When Li2AgBi (F-43m, #216) is calculated with r2SCAN meta-GGA, the volume-specific absorption cross-section σ_abs/V of a small sphere in H₂O (400–700 nm) is 9.5 μm²/μm³ and the volume-specific absorption cross-section σ_abs/V of a small sphere in H₂O (700–1350 nm) is 4.7 μm²/μm³. When Mg3TiPd12 (P4/mmm) is calculated with r2SCAN meta-GGA, the volume-specific absorption cross-section σ_abs/V of a small sphere in H₂O (400–700 nm) is 14 μm²/μm³ and the volume-specific absorption cross-section σ_abs/V of a small sphere in H₂O (700–1350 nm) is 4.8 μm²/μm³.